Calculated properties

HSEsol predicts that cubic sodium selenoantimonate in I-43m, No. 217 has a calculated electronic band gap of 1.99 eV.
HSE06 predicts that FMgNZn in Imma, No. 74 has a calculated electronic band gap of 2.40 eV.